Fe2P2N3Br3 (space group P1) by GW (G0W0@r2SCAN) (remark: doubtful) -> calculated smallest valence-to-conduction band gap at the same k-point 0.727 eV